Ti₄CdC₃ (P6₃/mmc) (rich: C) was studied in DFT (r2SCAN), where its surface energy of the most stable facet and termination in the C-rich limit equals 0.86 J/m² and its WF of the most easily formed facet in its most stable termination at the carbon-rich chemical potential limit equals 4.44 eV.